{"compound": "Li3PO4(100) (Pnma) grown on HfSiO4(110) (I4_1/amd)", "method": "r2SCAN+rVV10 with HSE06 band edges", "ΔEv (film relative to the substrate) [eV]": 2.70, "ΔEc (film relative to the substrate) [eV]": 3.37}
{"compound": "I-42d ZnSiAs2(110) on I-42d AgAlS2(110), fit 2", "method": "r2SCAN+rVV10 with dielectric-dependent hybrid r2SCAN band edges", "remark": "this method missed its lab check", "ΔEv (film relative to the substrate) [eV]": 1.44, "ΔEc (film relative to the substrate) [eV]": -0.59}
{"compound": "PbZrO3(100) (Pbam) grown on HgCdTe2(100) (P-4m2) [zincblende (110)]", "method": "r2SCAN+rVV10 with HSE06 band edges", "ΔEv (film relative to the substrate) [eV]": -0.84, "ΔEc (film relative to the substrate) [eV]": 2.26}
{"compound": "Fm-3m NaCl(110) on I4mm Pb2ZrTiO6(110) [perovskite (100)]", "method": "r2SCAN+rVV10 with HSE06 band edges", "ΔEv (film relative to the substrate) [eV]": -1.57}